Computed values

Crystal, Symmetry, Theory, Result
ZrPbKF7, #63, r²SCAN, volume of the unit cell (Z = 4) 721.2 Å³; volume per atom 18.03 Å³
MgZnO2, P4/mmm, MACE-MPA-0 (machine-learned potential), volume of the unit cell 39.77 Å³; number of atoms in the cell 4
Cu9Mg2Ba, #166, r²SCAN, volume of the unit cell (hexagonal axes) 547.9 Å³; number of formula units Z 3; volume per atom 15.22 Å³
HfSb, #198, r²SCAN, volume of the unit cell 176.6 Å³; number of atoms in the cell 8; volume per atom 22.08 Å³